Crystal & Space group & Case & Theory & Remark & Result \\
\hline
alpha-SrCN$_2$ & - & (0 1 1)-oriented surface, terminated by N over SrC & r2SCAN & - & energy of filled surface states above the top of the valence band 0.19 eV; unoccupied surface-state position below the conduction band edge 0.14 eV; scalar surface stress ½ Tr f (positive if tensile) -0.2 N/m \\
Mn$_2$Na$_3$SbO$_6$ & #12 & (1 3 1)-oriented surface, terminated by O over Na$_3$Mn$_2$SbO$_4$ & r²SCAN+U & - & energy of filled surface states above the top of the valence band 0.21 eV; unoccupied surface-state position below the conduction band edge 0.33 eV; scalar surface stress ½ Tr f (positive if tensile) 1.8 N/m \\
La$_2$OC$_2$N$_4$ & #15 & (1 0 0)-oriented surface, terminated by N over C & r2SCAN & - & energy of filled surface states above the top of the valence band 0.23 eV; scalar surface stress ½ Tr f (positive if tensile) 1.0 N/m \\
Pb2MoO5 & C2/m & (100) surface, ending in O over Mo & r2SCAN & - & energy of filled surface states above the top of the valence band 0.13 eV; scalar surface stress ½ Tr f (positive if tensile) 0.3 N/m \\
tokyoite (Ba$_2$MnV$_2$O$_9$H) & - & (1 0 $\bar{1}$)-oriented surface, terminated by BaO$_2$ over 2 V & r²SCAN+U & - & energy of filled surface states above the top of the valence band 0.12 eV; scalar surface stress ½ Tr f (positive if tensile) 0.1 N/m \\
MgGa2F6 & C2/c & (11-1) surface, ending in half a plane of Ga2F2 over Ga & r2SCAN & - & energy of filled surface states above the top of the valence band 0.34 eV; scalar surface stress ½ Tr f (positive if tensile) 0.5 N/m \\
Y$_2$BaS$_4$ & #62 & (0 0 1)-oriented surface, terminated by S over BaS & r²SCAN+rVV10 & - & energy of filled surface states above the top of the valence band 0.14 eV; scalar surface stress ½ Tr f (positive if tensile) 0.3 N/m \\
Sr$_2$MnP$_3$O$_{11}$ & #14 & (0 1 1)-oriented surface, terminated by SrO$_4$ over O & r²SCAN+U & - & energy of filled surface states above the top of the valence band 0.33 eV; unoccupied surface-state position below the conduction band edge 0.21 eV; scalar surface stress ½ Tr f (positive if tensile) 1.1 N/m \\
C$_6$H$_{15}$NO$_8$ & #4 & (1 0 1)-oriented surface, terminated by H over 2 H (out of C$_2$H$_3$O$_5$), CH, CH (out of CH$_2$), N, H (out of 3 H), HO, H, O, 2 H (out of 3 H), 2 H, H (out of CH$_2$), O, C$_2$HO$_5$ (out of C$_2$H$_3$O$_5$) and C$_4$H$_2$ & r²SCAN+rVV10 & - & energy of filled surface states above the top of the valence band 0.14 eV; scalar surface stress ½ Tr f (positive if tensile) 0.0 N/m \\
WNiDyNaO$_6$ & #4 & (1 0 0)-oriented surface, terminated by O over O, O and Dy & r²SCAN+U & 4f levels left out & energy of filled surface states above the top of the valence band 0.24 eV; unoccupied surface-state position below the conduction band edge 0.74 eV; scalar surface stress ½ Tr f (positive if tensile) 0.3 N/m \\